First-principles data

r²SCAN with HSE06 band edges run on chalcopyrite BeSnAs2 [I-42d], Li on Be's site, in the growth that favours it most finished: defect formation energy E^f for a mid-gap Fermi level = 0.43 eV